Calculated properties

In2Ga2PAsSb2 (Amm2) / PBEsol / volume of the conventional unit cell (16 atoms): 441.8 Å³
TaNb3N4 (R-3m) / r2SCAN / cell volume (hexagonal axes): 257.1 Å³ / number of formula units Z: 3
Fe3(H2)4(PO4)2 (P-1) / r²SCAN+rVV10 / conventional cell volume (21 atoms): 186.9 Å³
Pt4Se5STe2 (P1) / rVV10 / cell volume: 272.3 Å³ / number of formula units Z: 1
Ag4TiTe3S (Cm) / PBEsol / unit cell volume: 469.7 Å³ / number of atoms in the cell: 18
In4SbP3 (P-43m) / revPBE+D3(BJ) / conventional cell volume: 221.9 Å³ / number of formula units Z: 1
Zn2ZrTi2SnO10 (Cm) / HSE06 / unit cell volume: 394.9 Å³ / number of formula units Z: 2
VTa3P4 (Pmm2) / PBE / unit cell volume (Z = 1): 122.9 Å³ / volume per atom: 15.36 Å³
Cs2PdAgF6 (Fm-3m) / PBEsol / unit cell volume (40 atoms): 675.6 Å³
GaInNAs (P3m1) / PET-OMat-S (machine-learned potential) / cell volume V: 78.05 Å³ / number of formula units Z: 1 / volume per atom: 19.51 Å³
HfMo3C2N2 (R-3m) / PET-OMat-S (machine-learned potential) / unit cell volume (hexagonal axes): 258.3 Å³ / number of atoms in the cell: 24 / volume per atom: 10.76 Å³
WZ AlAs / PET-OMAD-S+D3(BJ) (machine-learned potential) / unit-cell volume (Z = 2): 89.00 Å³ / volume per atom: 22.25 Å³
TaIrPdNi (I-4m2) / MACE-MPA-0 (machine-learned potential) / volume of the conventional unit cell (Z = 2): 115.5 Å³ / volume per atom: 14.43 Å³
TaHfC2 (P-3m1) / PET-OMAD-S (machine-learned potential) / cell volume (4 atoms): 48.54 Å³
YCuZn3 (Cmcm) / r2SCAN / unit-cell volume (Z = 4): 343.4 Å³
W2O3Te3 (Cmmm) / PBEsol / cell volume V (16 atoms): 370.0 Å³ / volume per atom: 23.12 Å³